Simulation summary

According to vdW-DF-cx, SnGe4Te4Se (R3m) has a unit cell volume (hexagonal axes, 30 atoms) of 800.7 Å³.

At the SevenNet-0+D3(BJ) (machine-learned potential) level, GeO14Si3Y4 (P21, monoclinic) shows a volume of the unit cell (44 atoms) of 551.8 Å³ and a volume per atom of 12.54 Å³.

At the r²SCAN level, lithium iron arsenide (LiFeAs) (P4/nmm, tetragonal) shows a cell volume V of 94.44 Å³ and a number of atoms in the cell of 6.

According to GGA-PBEsol, rock salt lithium iodide has a unit-cell volume of 205.6 Å³ and a number of atoms in the cell of 8.

According to CHGNet 0.3.0 (machine-learned potential), Al4CoNi3 (R-3m, rhombohedral) has a unit cell volume (hexagonal axes) of 285.9 Å³ and a number of formula units Z of 3.

According to r²SCAN, CdLa2O4 (C2/m, monoclinic) has a unit cell volume (Z = 4) of 492.2 Å³.

According to r²SCAN, IIn2LiSe3 (Cm, monoclinic) has a unit cell volume (14 atoms) of 427.3 Å³.

According to HSE, luzonite-type Ga3InP4 has a unit-cell volume (8 atoms) of 173.1 Å³.

At the GGA-PBEsol level, AsBiKRb5 (P3m1, trigonal) shows a cell volume V (8 atoms) of 361.9 Å³ and a volume per atom of 45.24 Å³.

According to r²SCAN, InGa2Sb2P (Cmc21) has a unit cell volume (Z = 4) of 660.9 Å³.

At the r²SCAN level, Ba2Cl4K2S (Pm, monoclinic) shows a volume of the conventional unit cell of 2308 Å³ and a number of formula units Z of 8.

According to r²SCAN, B4K2N4S (P63/mmc, hexagonal) has a unit-cell volume of 376.0 Å³ and a number of formula units Z of 2.